DFT (r2SCAN) predicts that Fe9Al2Ga (space group P-3m1, trigonal) has a unit cell volume of 145.0 Å³ and a number of formula units Z of 1.
DFT (r2SCAN) predicts that BeZnTe2 (space group P-4m2) has a unit cell volume of 102.2 Å³, a number of atoms in the cell of 4 and a volume per atom of 25.54 Å³.
AM05 predicts that HfWO5 (space group Pm, monoclinic) has a unit cell volume (Z = 2) of 180.8 Å³.
DFT (r2SCAN) gives cubic potassium hexahydridosilicate a unit cell volume (Z = 4) of 466.6 Å³.
DFT (r2SCAN) gives LaFeAl4 (space group P21/m, monoclinic) a unit cell volume of 226.0 Å³ and a number of atoms in the cell of 12.
DFT (r2SCAN) gives BaRu2Ga2B (space group P4/mmm) a unit cell volume of 108.8 Å³, a number of atoms in the cell of 6 and a volume per atom of 18.13 Å³.
DFT (r2SCAN) predicts that TiMnGa2 (space group P4/mmm, tetragonal) has a unit cell volume (4 atoms) of 59.60 Å³.
DFT (r2SCAN) gives BaAgGe (space group P63/mmc, hexagonal) a unit cell volume (Z = 2) of 173.4 Å³.
SevenNet-0 (machine-learned potential) gives NbMoO5 (space group Amm2) a unit cell volume of 198.9 Å³ and a number of formula units Z of 2.
DFT (r2SCAN) predicts that Ta4Rh4As3P (space group Pm, monoclinic) has a unit cell volume of 180.4 Å³, a number of formula units Z of 1 and a volume per atom of 15.03 Å³.
PET-MAD-S 1.6 (machine-learned potential) predicts that SrMg2Cu2Sn2 (space group R-3m) has a unit cell volume (hexagonal axes) of 467.1 Å³ and a number of formula units Z of 3.
vdW-DF gives MgSc2N (space group R-3m, rhombohedral) a unit cell volume (hexagonal axes, Z = 3) of 218.7 Å³.
SevenNet-0 (machine-learned potential) gives Cs3NaNb4O12 (space group Im-3m, cubic) a unit cell volume (40 atoms) of 563.3 Å³.
vdW-DF2 gives LaAl3 (lanthanum trialuminide) (space group Pmmn, orthorhombic) a unit cell volume (8 atoms) of 187.7 Å³ and a volume per atom of 23.46 Å³.
DFT (r2SCAN) gives Ca2TiSiO6 (space group Fm-3m) a unit cell volume (40 atoms) of 407.2 Å³.
r2SCAN+rVV10 predicts that K2AgVS4 (space group Fddd, orthorhombic) has a unit cell volume (Z = 8) of 1620 Å³.
PET-OMat-S (machine-learned potential) gives Ga2AlP2As (space group Imm2, orthorhombic) a unit cell volume (12 atoms) of 261.0 Å³.
revPBE+D3 gives Pb2(VO)3(SeO3)5 (space group Pnma, orthorhombic) (remark: D3 may have made this false) a unit cell volume of 1662 Å³ and a number of formula units Z of 4.
DFT (PBE) gives alpha-MnTe (space group P63/mmc) a unit cell volume (Z = 2) of 93.83 Å³.
DFT (r2SCAN) predicts that NbNi2Zn (space group P4/mmm, tetragonal) has a unit cell volume (4 atoms) of 51.27 Å³ and a volume per atom of 12.82 Å³.
PW91 gives Zr2CSn MAX phase (space group P63/mmc) a unit cell volume of 146.3 Å³ and a number of atoms in the cell of 8.
DFT (LDA) gives Ag6CTe (space group P-6m2, hexagonal) a unit cell volume of 141.0 Å³, a number of atoms in the cell of 8 and a volume per atom of 17.63 Å³.
r2SCAN+rVV10 gives C2H5ClZn (space group Pbca, orthorhombic) a unit cell volume (72 atoms) of 771.1 Å³ and a volume per atom of 10.71 Å³.
PET-OMat-S (machine-learned potential) gives W2Ti3C5 (space group R-3m, rhombohedral) a unit cell volume (hexagonal axes, Z = 3) of 309.7 Å³.
DFT (r2SCAN) predicts that VGe2Sb (space group R3m) has a unit cell volume (hexagonal axes) of 240.2 Å³, a number of atoms in the cell of 12 and a volume per atom of 20.02 Å³.
DFT (PBEsol) predicts that Lu4As3Se (space group Cmmm) has a unit cell volume (16 atoms) of 351.2 Å³.
DFT (r2SCAN) gives ScIrSb (space group Pnma, orthorhombic) a unit cell volume of 232.7 Å³ and a number of atoms in the cell of 12.
SevenNet-0+D3(BJ) (machine-learned potential) predicts that CaPdO3 (space group Cmcm, orthorhombic) has a unit cell volume (20 atoms) of 227.3 Å³ and a volume per atom of 11.37 Å³.
DFT (LDA) gives AsSeCl (space group P3m1, trigonal) a unit cell volume (Z = 1) of 67.63 Å³.
SevenNet-0 (machine-learned potential) gives AgAlSe2 (silver aluminum selenide) (space group P-4m2, tetragonal) a unit cell volume (4 atoms) of 101.5 Å³.
DFT (r2SCAN) gives Ag2ZrIn (space group P4mm, tetragonal) a unit cell volume of 78.68 Å³ and a number of atoms in the cell of 4.
r2SCAN+U predicts that Na2Mn2GaO4F (space group R-3m, rhombohedral) has a unit cell volume (hexagonal axes) of 347.7 Å³, a number of formula units Z of 3 and a volume per atom of 11.59 Å³.